Computed values

r2SCAN+rVV10 predicts that Ag1 Cl8 Cs1 Sb2 in P-1 has a mean Bader effective charge QB of Cs of 0.89 e, a mean Bader effective charge QB of Ag of 0.60 e, a mean Bader effective charge QB of Sb of 1.67 e and a mean Bader effective charge QB of Cl of -0.60 e. r²SCAN predicts that CaMgAu2Ga intermetallic in I-4m2 has a mean Bader effective charge QB of Ca of 1.46 e, a mean Bader effective charge QB of Mg of 1.56 e, a mean Bader effective charge QB of Au of -1.54 e and a mean Bader effective charge QB of Ga of 0.07 e. r²SCAN gives Ca2MgAu4Sn3 intermetallic in P-4m2 a mean Bader effective charge QB of Ca of 1.46 e, a mean Bader effective charge QB of Mg of 1.55 e, a mean Bader effective charge QB of Au of -1.26 e and a mean Bader effective charge QB of Sn of 0.19 e. r2SCAN+rVV10 predicts that Ge1 Mg2 Se4 in I-42m has a mean Bader effective charge QB of Mg of 1.65 e, a mean Bader effective charge QB of Ge of 1.07 e and a mean Bader effective charge QB of Se of -1.09 e. r²SCAN gives La3Pt3In8 intermetallic in C2/m a mean Bader effective charge QB of La of 1.46 e, a mean Bader effective charge QB of Pt of -1.45 e and a mean Bader effective charge QB of In of -0.01 e. r²SCAN predicts that Ti2Mo5 intermetallic in R-3m has a mean Bader effective charge QB of Ti of 1.15 e and a mean Bader effective charge QB of Mo of -0.46 e. r2SCAN+rVV10 predicts that Au3 Br3 O1 Rb8 in R-3m has a mean Bader effective charge QB of Rb of 0.80 e, a mean Bader effective charge QB of Au of -0.80 e, a mean Bader effective charge QB of O of -1.48 e and a mean Bader effective charge QB of Br of -0.84 e. r²SCAN gives O8 Sc1 Se2 V1 in P21/c a mean Bader effective charge QB of Sc of 2.19 e, a mean Bader effective charge QB of V of 2.25 e, a mean Bader effective charge QB of Se of 2.14 e and a mean Bader effective charge QB of O of -1.09 e. r2SCAN+rVV10 gives BaSrS2 in R-3m a mean Bader effective charge QB of Ba of 1.45 e, a mean Bader effective charge QB of Sr of 1.53 e and a mean Bader effective charge QB of S of -1.49 e. r²SCAN predicts that YPdAu2 intermetallic in Pmmn has a mean Bader effective charge QB of Y of 1.81 e, a mean Bader effective charge QB of Pd of -0.51 e and a mean Bader effective charge QB of Au of -0.65 e. r²SCAN predicts that iron palladium antimonide (FePd3Sb8) in R-3 has a mean Bader effective charge QB of Fe of 0.18 e, a mean Bader effective charge QB of Pd of -0.52 e and a mean Bader effective charge QB of Sb of 0.17 e. r2SCAN+U predicts that Cu3 O14 P4 Zn1 in P21/c has a mean Bader effective charge QB of Cu of 1.35 e, a mean Bader effective charge QB of Zn of 1.43 e, a mean Bader effective charge QB of P of 3.88 e and a mean Bader effective charge QB of O of -1.50 e. r2SCAN+U predicts that Fe2 Mg2 Na2 O24 S3 Se3 in R3 has a mean Bader effective charge QB of Na of 0.92 e, a mean Bader effective charge QB of Mg of 1.80 e, a mean Bader effective charge QB of Fe of 2.08 e, a mean Bader effective charge QB of Se of 3.06 e, a mean Bader effective charge QB of S of 4.14 e and a mean Bader effective charge QB of O of -1.30 e. r²SCAN gives copper vanadium oxide (CuV3O8) in Cm a mean Bader effective charge QB of Cu of 1.14 e, a mean Bader effective charge QB of V of 2.27 e and a mean Bader effective charge QB of O of -0.99 e. r²SCAN gives calcium cerium yttrium nitride (CaCeY2N4) in P2/m a mean Bader effective charge QB of Ca of 1.45 e, a mean Bader effective charge QB of Ce of 1.96 e, a mean Bader effective charge QB of Y of 1.98 e and a mean Bader effective charge QB of N of -1.84 e. r²SCAN gives ZrIrPt2 intermetallic in P4/mmm a mean Bader effective charge QB of Zr of 1.92 e, a mean Bader effective charge QB of Ir of -0.60 e and a mean Bader effective charge QB of Pt of -0.66 e. r²SCAN gives calcium lanthanum zirconium oxide (CaLa2ZrO6) in R-3 a mean Bader effective charge QB of Ca of 1.56 e, a mean Bader effective charge QB of La of 2.11 e, a mean Bader effective charge QB of Zr of 2.63 e and a mean Bader effective charge QB of O of -1.40 e. r²SCAN gives potassium magnesium palladium oxide (K2MgPd2O6) in C2/m a mean Bader effective charge QB of K of 0.85 e, a mean Bader effective charge QB of Mg of 1.75 e, a mean Bader effective charge QB of Pd of 1.44 e and a mean Bader effective charge QB of O of -1.06 e. r²SCAN predicts that francium barium niobium oxide (FrBa2Nb3O10) in P4/mmm has a mean Bader effective charge QB of Fr of 0.92 e, a mean Bader effective charge QB of Ba of 1.59 e, a mean Bader effective charge QB of Nb of 2.81 e and a mean Bader effective charge QB of O of -1.25 e. r2SCAN+rVV10 predicts that CdC2O2N2H6I2 in P-1 has a mean Bader effective charge QB of Cd of 1.08 e, a mean Bader effective charge QB of C of 1.53 e, a mean Bader effective charge QB of O of -1.26 e, a mean Bader effective charge QB of N of -1.34 e, a mean Bader effective charge QB of H of 0.36 e and a mean Bader effective charge QB of I of -0.54 e. r²SCAN gives strontium scandium palladium phosphide (Sr2ScPd7P3) in I-4m2 a mean Bader effective charge QB of Sr of 1.41 e, a mean Bader effective charge QB of Sc of 1.68 e, a mean Bader effective charge QB of Pd of -0.42 e and a mean Bader effective charge QB of P of -0.51 e. r²SCAN gives LaMgZnAl intermetallic in F-43m a mean Bader effective charge QB of La of 1.05 e, a mean Bader effective charge QB of Mg of 1.46 e, a mean Bader effective charge QB of Zn of -1.04 e and a mean Bader effective charge QB of Al of -1.47 e. r²SCAN predicts that ordered Sc7Zr0.5Ti0.5 in Amm2 has a mean Bader effective charge QB of Zr of -2.70 e and a mean Bader effective charge QB of Ti of -1.90 e. r²SCAN predicts that YPt2Sn intermetallic in P21/m has a mean Bader effective charge QB of Y of 1.83 e, a mean Bader effective charge QB of Pt of -1.25 e and a mean Bader effective charge QB of Sn of 0.67 e. r²SCAN predicts that L12 Cu3Ag in Pm-3m has a mean Bader effective charge QB of Cu of 0.06 e and a mean Bader effective charge QB of Ag of -0.18 e. r2SCAN+rVV10 gives calcium silver tin selenide (CaAgSn2Se4) in P2/m a mean Bader effective charge QB of Ag of 0.39 e, a mean Bader effective charge QB of Ca of 1.47 e, a mean Bader effective charge QB of Sn of 1.02 e and a mean Bader effective charge QB of Se of -0.97 e. r²SCAN predicts that zirconium manganese silicide (Zr2MnSi2) in C2/m has a mean Bader effective charge QB of Zr of 1.37 e, a mean Bader effective charge QB of Mn of 0.00 e and a mean Bader effective charge QB of Si of -1.38 e. r²SCAN predicts that Cu2AgAu8 intermetallic in Cmmm has a mean Bader effective charge QB of Cu of 0.36 e, a mean Bader effective charge QB of Ag of 0.30 e and a mean Bader effective charge QB of Au of -0.13 e. r²SCAN gives NbRuRhPd intermetallic in Pmmm a mean Bader effective charge QB of Nb of 1.44 e, a mean Bader effective charge QB of Ru of -0.36 e, a mean Bader effective charge QB of Rh of -0.54 e and a mean Bader effective charge QB of Pd of -0.54 e. r²SCAN gives Cl1 Pr3 S8 Si2 in C2/c a mean Bader effective charge QB of Pr of 2.04 e, a mean Bader effective charge QB of Si of 2.74 e, a mean Bader effective charge QB of S of -1.35 e and a mean Bader effective charge QB of Cl of -0.76 e. r2SCAN+U+rVV10 predicts that calcium manganese tin bromide (CaMnSnBr6) in P-31c has a mean Bader effective charge QB of Ca of 1.56 e, a mean Bader effective charge QB of Mn of 1.36 e, a mean Bader effective charge QB of Sn of 1.25 e and a mean Bader effective charge QB of Br of -0.70 e. r²SCAN predicts that Pd5Bi4 intermetallic in C2/m has a mean Bader effective charge QB of Pd of -0.37 e and a mean Bader effective charge QB of Bi of 0.46 e.